Simulation summary

rVV10 predicts that BeC2 (space group P42/mnm) has a V/N of 10.1 Å³ per atom.